DFT results

GeRu2V [P4/mmm] by DFT-r2SCAN → imaginary part of the interband dielectric function at 3 eV 25, imaginary part of the interband dielectric function at 5 eV 12
Al2GaN4Y [Cm], keeping the ScGaAl2N4 lattice by DFT-r2SCAN → calculated Eg^dir 3.591 eV
Cu2S4SiSr [I222] by DFT-r2SCAN → size of the S NMR quadrupolar coupling CQ 15.6 MHz, highest ν_NQR(S) 8.33 MHz
N2Nb3 [C2/m] by DFT-PBEsol → ΔHf -1.15 eV per atom
Ge3HgPb2Te6 [C2/m], keeping the Pb2Sn3HgTe6 lattice by DFT-HSE06 → DOS near EF (about ±0.4 eV) 0.297 states/eV per atom
C4H6Ag2Mo4N6O13 [P-1] by r²SCAN+rVV10 → E above hull 154 meV atom⁻¹, atomisation energy per atom 5.04 eV per atom, density ρ 3.95 g/cc
C3Cl2Li6 [Pbca] by DFT-HSE06 → ΔHf -0.69 eV per atom
Cr5Se8Sn [Cm] by DFT-r2SCAN → unsigned on-site spin magnetic moment (Se, w/ SOC) 0.12 μ_B, total spin moment (SOC included) 16.00 μB per formula unit
MoS4W [P-6m2], vacant W site, optimal growth conditions for forming the defect by r²SCAN+rVV10 with HSE06 band edges → formation energy at the VBM for charge state -4 8.86 eV
CdPSb [C2] by r²SCAN+rVV10 → highest phonon frequency ω_max 422 1/cm, phonon band center 160 1/cm, Debye characteristic temperature from the first moment of the phonon spectrum 308 K, largest gap in the phonon spectrum 91 1/cm, E_ZPE 29.8 meV atom⁻¹, specific heat at constant volume at 298 K 0.264 J/(g K)
cisplatin (Cl2H6N2Pt) by DFT-HSE06 → calculated direct band gap 3.17 eV, calculated electronic band gap Eg with SOC included 3.09 eV, calculated min. direct gap (incl. SOC) 3.09 eV
K2NiF4-type Ca2O4Si [I4/mmm], Fe incorporated on the Ca sublattice by DFT-HSE06 → (+1/0) level relative to the valence band maximum 2.01 eV, donor ionization energy (+1/0) 4.12 eV, acceptor ionization energy (0/−1) 4.62 eV, (0/−1) level's depth below the conduction band minimum 1.50 eV, (−1/−2) level relative to the valence band maximum 6.11 eV, (−1/−2) level's depth below the conduction band minimum 0.01 eV
hexagonal InGaO3 [P63/mmc] by DFT-r2SCAN → ΔHf -1.97 eV per atom
Au2LaLi2 [I4/mmm], -1.6% isotropic strain within the (001) plane by DFT-r2SCAN → lattice strain Δd/d0 of the (001) planes 1.697 %
BiSe3Y [P2_1/m], at 600 kelvin by r²SCAN+rVV10 → frequency ω at which the normalized cumulative κL reaches 50% 24 1/cm, frequency ω at which the normalized cumulative κL reaches 90% 103 1/cm
PPtSc [Pnma] by r²SCAN + spin-orbit coupling (remark: The undoped crystal's own electrons and holes change the coefficient by 10 μV/K or more up to 10²⁰ per cm³ at 300 K, up to 10²¹ at 600 K and up to 10²¹ at 900 K, and the second set's often at heavier doping and lower temperature too. Those values, of which some even have their sign reversed, hang on the overlap, and on giving electrons and holes the same relaxation time. r2SCAN can close a real gap. HSE06 gives these bands no gap) → intrinsic electrical conductivity in the c direction divided by the relaxation time at room temperature 19 ×10¹⁸ per Ω m s, intrinsic electrical conductivity in the c direction divided by the relaxation time at 600 K 21 ×10¹⁸ per Ω m s, intrinsic electrical conductivity in the c direction divided by the relaxation time at 900 K 24 ×10¹⁸ per Ω m s
rhombohedral Ga2O3 (0001)/hexagonal MoS2 (0001) junction by r²SCAN+rVV10 with HSE06 band edges → ΔEv (Ga2O3 relative to MoS2) -1.21 eV, ΔEc (Ga2O3 relative to MoS2) 1.98 eV
Fe2PtZr6 [Immm] by DFT-r2SCAN → Js 0.017 T, Fermi-level spin polarization -13 %
Gd3Hg2Ni2 [Cmmm] by DFT-r2SCAN → ΔHf -0.46 eV per atom
LaO19Ta7 [P-6c2], at 300 kelvin by DFT-r2SCAN → median velocity of phonons carrying heat along the worst-conducting direction 1.4 km s⁻¹
AgNb8 [I4/mmm], -1% isotropic strain within the (001) plane by PET-OMat-S (machine-learned potential) (remark: without LO-TO splitting) → top zone-centre optical mode 215 1/cm
CeCs2Np3O12 [R-3m] by r²SCAN shifted to the HSE06 gap → n(E ⊥ c) at 589 nm 2.07, c-axis refractive index at 589 nm 2.09
Ir8Nb [I4/mmm] by DFT-r2SCAN → C11 667 GPa, C12 146 GPa, C13 249 GPa, C33 569 GPa, C44 260 GPa, C66 173 GPa
CrZn7 [Fm-3m] by DFT-r2SCAN → magnetization M 0.00 μ_B/atom
Al4CuPd2 [P4/mmm] by DFT-PBEsol → DOS near EF (about ±0.4 eV) 0.302 states/eV per atom
Fr2Ga2Sb2O7 [P-3m1] by DFT-r2SCAN → ΔHf -1.81 eV per atom
Ta9VO25 [I-4], holes by r²SCAN + spin-orbit coupling (remark: The holes are so heavy that they may hop rather than move in bands, which the calculation assumes) → Seebeck coefficient at 900 K and a carrier concentration of 1e+18 cm⁻³ 828 uV/K, Seebeck coefficient at 900 K and a carrier concentration of 1e+19 cm⁻³ 630 uV/K, Seebeck coefficient at 900 K and a carrier concentration of 1e+20 cm⁻³ 432 uV/K, Seebeck coefficient at 900 K and a carrier concentration of 1e+21 cm⁻³ 237 uV/K
Ag6CaY2 (10-10) surface [P6/mmm], 21.0 Å thick layer by DFT-r2SCAN → average nearest-neighbor distance 2.879 angstrom, film thickness (nucleus to nucleus) 19.11 angstrom, minimum atomic pair distance r_min 2.711 angstrom
PbCdSiS4 [Fdd2], temperature: 300 by r²SCAN+rVV10 → c-axis phonon thermal conductivity κph at room temperature (Boltzmann transport equation, r²SCAN meta-GGA) 0.51 W m-1 K-1
Al3GaLa2 [Pmm2] by DFT-r2SCAN → ΔHf -0.61 eV per atom
HgZn3STe3 [P3m1], (11-20) surface, 10.6 Å film by HSE12s → calculated electronic band gap 1.94 eV
AlGeO3 [P-31m], vacant O site by r²SCAN with HSE06 band edges → zero-phonon line for electron capture in charge state +1 3.31 eV, reorganization energy for electron capture by the q = +1 defect 1.29 eV, mean phonon energy of the q → q − 1 electron-capture transition with q = +1 58 meV, S (Huang–Rhys, lower bound) for e⁻ capture at q = +1 22.0, classical electron capture barrier ΔEb (initial charge +1) 0.80 eV, emission peak energy for radiative electron capture in charge state +1 2.02 eV